## Co5CuIn6 [Cmmm]
BLYP results
remark: another spin order may be lower
magnetic moment: 2.56 μB/formula unit

## wurtzite-derived beta-copper gallium oxide
HSE06 results
magnetic moment: 0.00 μB/formula unit